revTPSS predicts that Co3Ni (space group Pm-3m) has a unit cell volume (4 atoms) of 41.72 Å³ and a volume per atom of 10.43 Å³.